* Ni7Pt4Te [I4/mmm]: r²SCAN cell volume (Z = 4) 689.3 Å³
* RbMgNpBr6 [P-31c]: r2SCAN+rVV10 cell volume 654.3 Å³, number of formula units Z 2
* AlGaPSb [Pm]: PET-OMat-S (machine-learned potential) cell volume 202.5 Å³, number of formula units Z 2
* CsCl-type YCu: optB86b-vdW cell volume (2 atoms) 40.93 Å³
* MgTiNiCu [F-43m]: GGA-PBEsol cell volume 218.6 Å³, number of formula units Z 4
* Ta5NbSi4 [P4/m]: r²SCAN cell volume 156.9 Å³, number of formula units Z 1, volume per atom 15.69 Å³
* Hf3ZrN [Pm-3m]: r²SCAN cell volume 91.65 Å³, number of formula units Z 1
* Nd7Se8 [Fm-3m]: r2SCAN+rVV10 cell volume (60 atoms) 1664 Å³
* Ni3Sn2Bi2 [Cm]: MACE-MPA-0 (machine-learned potential) cell volume 278.6 Å³, number of atoms in the cell 14, volume per atom 19.90 Å³
* Li3Ni2 [R-3m]: GGA-PBEsol cell volume (hexagonal axes) 182.0 Å³, number of atoms in the cell 15
* Ca2Rh2Ag [C2/m]: GGA-PBEsol cell volume (10 atoms) 205.0 Å³, volume per atom 20.50 Å³
* TaNb2C2 [R-3m]: r²SCAN cell volume (hexagonal axes) 193.4 Å³, number of formula units Z 3
* Mg2ZnAs2P4 [P-42m]: GGA-PBE cell volume 200.0 Å³, number of atoms in the cell 9, volume per atom 22.22 Å³
* NiCrF6 [Pn-3]: HSE cell volume (32 atoms) 412.2 Å³, volume per atom 12.88 Å³
* Ca4Ga3Si [Pmm2]: r²SCAN cell volume 205.4 Å³, number of atoms in the cell 8
* Co2FeAl [P4/mmm]: MACE-MPA-0 (machine-learned potential) cell volume 46.96 Å³, number of formula units Z 1